Calculated properties

## LaNiGe3 (Fmm2)
HSE06 hybrid DFT results
cell volume V (20 atoms): 373.3 Å³
volume per atom: 18.66 Å³

## Zr2BBi (P63/mmc)
r2SCAN meta-GGA results
conventional cell volume: 159.3 Å³
number of formula units Z: 2

## InGa3N4 (#115)
GFN1-xTB (tight binding) results
unit cell volume: 110.8 Å³
number of formula units Z: 1
volume per atom: 13.85 Å³

## inverse spinel Mg2SnO4 (#74)
DFT-LDA results
volume of the unit cell (Z = 4): 321.8 Å³
volume per atom: 11.49 Å³